DFT results

## Ho2Be2SiO7 in P-421m
DFT (r2SCAN) results
stiffness matrix element C$_{11}$: 329 GPa
stiffness matrix element C$_{12}$: 129 GPa
stiffness matrix element C$_{13}$: 95.3 GPa
stiffness matrix element C$_{33}$: 308 GPa
stiffness matrix element C$_{44}$: 85.0 GPa
stiffness matrix element C$_{66}$: 116 GPa

## wurtzite MgS in P6$_{3}$mc, #186
r2SCAN, of the electrons alone, at long wavelengths results
birefringence magnitude: 0.023
refractive index (RI): 1.938
measured: MgS (Fm-3m): refractive index = 2.271 (at 589 nm, 298 K)

## IrRuSi$_{2}$ in Pmn2$_{1}$, #31
vdW-DF results
density of electronic states g(E) within roughly 0.2 eV on either side of the Fermi level: 0.304 states/eV per atom

## CdNi<sub>4</sub>Nd (111) in F-43m, top layer a half layer of Cd, then Ni
DFT (r2SCAN) results
workfunction: 3.86 eV

## BaLaCuS$_{2}$Se in Cmcm, #63
hybrid DFT (HSE06) results
calculated bandgap energy: 2.17 eV

## La$_{4}$SiO$_{8}$ in Pnma, #62
DFT (r2SCAN) results
hole Fröhlich coupling constant: 6.82
mean LO phonon frequency ω$_{LO}$: 58 meV

## BaSrMgZn in P4mm, #99
DFT (r2SCAN) results
mean atomic volume: 35.1 Å³ per atom

## Zr$_{3}$VS$_{8}$ in R$\bar{3}$m, #166, two-dimensional crystal, 1 ML
r2SCAN+D3(BJ) results
cleavage energy: 0.33 J m⁻²

## CdHg$_{2}$Zn$_{3}$Te$_{6}$ in P3m1, #156
DFT (r2SCAN) results
formation energy from the elements: -0.42 eV/atom

## Mg$_{2}$Pt$_{2}$In in Immm, #71
DFT (r2SCAN) results
unscreened plasma frequency: 6.34 eV
v$_{F}$,rms: 10.1 ×10⁵ m/s
product of electrical resistivity ρ and carrier mean free path λ: 12.8 ×10⁻¹⁶ Ω m²
ħω_p,min: 4.79 eV
maximum plasma energy ħω_p: 7.99 eV
ρλ product along the best axis: 8.21 ×10⁻¹⁶ Ω m²

## La2RuIrGe4 in Amm2
DFT (r2SCAN) results
unscreened plasma frequency: 4.14 eV
v$_{F}$,rms: 4.94 ×10⁵ m/s
product of electrical resistivity ρ and carrier mean free path λ: 15.2 ×10⁻¹⁶ Ω m²
ħω_p,min: 2.41 eV
maximum plasma energy ħω_p: 4.92 eV
ρλ product along the best axis: 10.8 ×10⁻¹⁶ Ω m²

## Sr2GaMoO6 in P21/c, neutral Sr vacancy, Sr-rich
r2SCAN+U results
change in net magnetic moment: -2 μB

## Bi3In5S12 in C2/m, interstitial H
DD-RSH-CAM results
trap level E$_{t}$ − E$_{v}$ (-/+): 2.13 eV
trap depth E$_{c}$ − E$_{t}$ (-/+): 0.11 eV

## Ag$_{3}$ReI$_{2}$Br$_{6}$ in C2/m, #12
r2SCAN+rVV10 results
magnetic moment per atom: 0.17 Bohr magnetons per atom

## W$_{2}$NiP$_{3}$ in C2/m, #12, (100) slab, 6.1 Å thin film
PBEsol+DMFT results
maximum PM-phase persistent d-shell moment: 0.142 μB
highest instantaneous on-site magnetic moment of the d electrons: 1.026 μB
ratio of the quasiparticle effective mass to the band mass: 1.090

## alpha-As$_{2}$Se$_{3}$, As$_{\mathrm{Se}}$ defect, 4e site, x = 0.13, y = 0.62, z = 0.6, in the growth limit that most favours the defect
r2SCAN+rVV10 with HSE06 band edges results
remark: further charges may be stable
formation energy with the Fermi level at midgap: 0.84 eV

## NiO$_{2}$, two-dimensional crystal, untwisted bilayer, O over a subsurface O site of the other layer
r2SCAN+D3(BJ) results
interlayer binding energy of the bilayer: 0.312 J m⁻²

## Cs$_{2}$NaCuF$_{6}$ in Fm$\bar{3}$m, #225
r2SCAN shifted to the HSE06 gap results
static refractive index n(0): 1.58
high-frequency dielectric constant: 2.50
RI at 589 nm: 1.61
Abbe number V$_{d}$: 32
lowest photon energy with direct absorption coefficient α$_{dir}$ ≥ 1 μm⁻¹: 4.18 eV
calculated E$_{onset}$ − E$_{g}$: 0.12 eV

## Mg$_{4}$HgS$_{5}$ in R3m, #160, Co$_{\mathrm{Mg}}$ defect, Wyck. 3a, frac. coords. 0 0 0
r2SCAN with HSE06 band edges results
spectral width of the emission at T = 300 K (e⁻ capture, initial q = +1): 0.29 eV

## Fe$_{3}$Rh$_{4}$Ga in P4$_{2}$/mmc, #131
DFT (r2SCAN) results
remark: not an altermagnet
transport spin polarization for the optimal current direction: 0.00 %
largest altermagnetic splitting between spin-up and spin-down bands: 0.00 eV
mean altermagnetic band splitting: 0.000 eV

## C$_{16}$H$_{4}$F$_{10}$N$_{4}$ in P$\bar{1}$, #2
hybrid DFT (HSE06) results
calculated direct gap E$_{g}$^dir: 3.40 eV
calculated electronic band gap E$_{g}$ with SOC included: 3.30 eV

## Mg$_{2}$Pt$_{9}$Au in P4/mmm, #123
DFT (r2SCAN) results
bulk modulus K: 216 GPa

## BaSr$_{7}$Bi$_{16}$O$_{48}$ in P$\bar{3}$1m, #162
hybrid DFT (HSE06) results
magnetic moment per atom: 0.00 Bohr magnetons per atom

## monoclinic UBr2Cl2 in C2/m
r2SCAN+rVV10 results
formation energy from the elements: -1.90 eV/atom
measured: UBr2Cl2 (phase not stated): formation enthalpy = -907.9 kJ/mol (single crystal, 298.15 K, solution calorimetry)